Calculated properties

1. K₂MnZr₂S₆ (space group C2/m): r2SCAN+rVV10 shifted to the HSE06 gap calculated onset above band gap 0.15 eV, onset of direct absorption at 10 per μm 2.61 eV, direct absorption at 589 nm 0.00 per μm, efficiency of an ideal solar cell 0.5 μm thick by direct absorption 15.7 %
2. Ca7Mg3 (space group C2/m): r2SCAN electrons outside the atoms per formula unit 0.66
3. WSnS₄ (space group Pmmn), two-dimensional structure, N = 4 layers: r2SCAN+rVV10+SOC density of states within about 0.2 eV of the Fermi level 0.252 states/eV per atom
4. NbVAl (space group Imma): r2SCAN states at the Fermi level 0.72 per eV per atom
5. OsPt4 (space group I4/m): HSE06 lowest optical phonon at the zone centre (negative if imaginary) 117.9 cm⁻¹
6. Y₂FeSn₂ (space group C2/m): r2SCAN sizes of spin moments (with spin-orbit coupling, Fe) 2.75 μB
7. NbSiP (space group P4/nmm): PET-MAD-S 1.6 (machine-learned potential) elastic constant C44 50.70 GPa, Poisson's ratio (Hill average) 0.268, longitudinal speed of sound in a polycrystal 6.929 km/s, transverse speed of sound in a polycrystal 3.899 km/s, elastic Debye temperature 521.3 K
8. Fe₂BiO (space group I4₁/amd): r2SCAN formation energy -0.3 eV/atom